* Sc₄In₂O₉ (P-3c1): r2SCAN unit-cell volume 361.2 Å³, number of atoms in the cell 30
* Ga3AlP2As2 (R3m): PBEsol unit-cell volume (hexagonal axes) 514.0 Å³, number of formula units Z 3
* LiSc₂O₃ (Cmmm): r2SCAN unit-cell volume (Z = 4) 244.1 Å³
* CoNiInSb (Pmma): vdW-DF-cx unit-cell volume (Z = 2) 136.9 Å³, volume per atom 17.12 Å³
* Zr₃AlO (Pm-3m): PBEsol unit-cell volume (5 atoms) 85.20 Å³, volume per atom 17.04 Å³
* Rb2FePdF6 (I4/mmm): r2SCAN+U unit-cell volume (20 atoms) 304.2 Å³
* GeO₂ (germanium(IV) oxide) (P6₄22): PET-OMat-S (machine-learned potential) unit-cell volume 151.1 Å³, number of formula units Z 3
* TiIrBi (F-43m): HSE06 unit-cell volume (12 atoms) 242.5 Å³
* RaAg₂Au₄ (C2/c): r2SCAN unit-cell volume 3182 Å³, number of formula units Z 20, volume per atom 22.73 Å³
* alpha-BIBO (C2): PBEsol, at 300 K with vibrations, on the crystal relaxed again in that unit-cell volume 236.6 Å³, number of atoms in the cell 20
* MgZrCl₆ (P-31c): r2SCAN+rVV10 unit-cell volume (16 atoms) 406.4 Å³
* Co₆Li₂CdSi₃ (Cmmm): r2SCAN unit-cell volume (Z = 2) 270.3 Å³
* TiSbCO₅ (C2/m): r2SCAN+U+rVV10 unit-cell volume 506.6 Å³, number of atoms in the cell 32, volume per atom 15.83 Å³
* Ba₂CaAu (P4/mmm): r2SCAN+SOC unit-cell volume (Z = 1) 170.1 Å³
* YRh₂ (P6₃/mmc): r2SCAN+rVV10 unit-cell volume 208.9 Å³, number of atoms in the cell 12
* montroydite (HgO) (Pnma): r2SCAN+rVV10 unit-cell volume 128.2 Å³, number of formula units Z 4
* Cu₂Ru₂O₅ (P-1): r2SCAN unit-cell volume 781.9 Å³, number of atoms in the cell 72
* Al₃N₂As (P3m1): PBE unit-cell volume (6 atoms) 83.53 Å³
* SrCaAuAl (Amm2): r2SCAN unit-cell volume 234.3 Å³, number of atoms in the cell 8, volume per atom 29.28 Å³
* Pt2ZnGa (P4/mmm): r2SCAN+rVV10 unit-cell volume 57.00 Å³, number of formula units Z 1
* Au₂CuVTe₄ (P-42m): r2SCAN+SOC unit-cell volume (Z = 1) 228.5 Å³, volume per atom 28.56 Å³
* ScTeSe (Cmcm): r2SCAN+rVV10 unit-cell volume (Z = 4) 317.9 Å³
* Pb₇Cr₈PoO₃₂ (P1): r2SCAN unit-cell volume 697.9 Å³, number of atoms in the cell 48, volume per atom 14.54 Å³
* CuAlTe2 (I-42d): r2SCAN unit-cell volume 438.1 Å³, number of atoms in the cell 16